With r2SCAN, we obtain for Cu47 Rh1 Sn16 (Cm, No. 8) a volume of 14.1 A^3/atom.

With r2SCAN shifted to the HSE06 gap, we obtain for O8 P2 Pa1 Rb1 (P-3, No. 147) a n(E ⊥ c) at 589 nm of 1.65 and an index of refraction for c-polarized light (589 nm) of 1.68.

With PET-OMAD-S (machine-learned potential), we obtain for GeSi11 (P31m) a lowest zone-center optical phonon frequency (negative if imaginary) of 78.24 cm-1.

Calculations on the (001) surface plane of Mn3 Pd7 (C2/m, No. 12) (half a layer of Mn termination above Pd and Pd) with r2SCAN yield a change in distance of the outermost Mn atoms from the slab midplane on relaxation of -0.26 angstrom.

Calculations on Br2 I4 Li1 U1 (C2/m, No. 12) with r2SCAN+rVV10 yield a net magnetization of 0.00 μB per atom.

Calculations on Ag2 Pd6 Sn1 (C2/m, No. 12) with r2SCAN yield an interband part of Im ε(ω) at a photon energy of 0.5 eV of 78, an interband part of Im ε(ω) at a photon energy of 0.75 eV of 44, an interband part of Im ε(ω) at a photon energy of 1 eV of 33, an interband part of Im ε(ω) at a photon energy of 1.25 eV of 26, an interband part of Im ε(ω) at a photon energy of 1.5 eV of 23 and an interband part of Im ε(ω) at a photon energy of 2 eV of 17.

Calculations on Co3FeO8 (Cc) with r2SCAN+U yield a μ_0M of 0.099 T.

With r2SCAN + spin-orbit coupling, we obtain for p-type carriers in B1 F4 Ga1 (Pnma, No. 62) (remark: The holes are so heavy that they may hop rather than move in bands, which the calculation assumes) a Seebeck coefficient S at T = 900 K and doping concentration 1e+18 cm⁻³ of 873 μV K⁻¹, a Seebeck coefficient S at T = 900 K and doping concentration 1e+19 cm⁻³ of 674 μV K⁻¹, a Seebeck coefficient S at T = 900 K and doping concentration 1e+20 cm⁻³ of 476 μV K⁻¹ and a Seebeck coefficient S at T = 900 K and doping concentration 1e+21 cm⁻³ of 278 μV K⁻¹.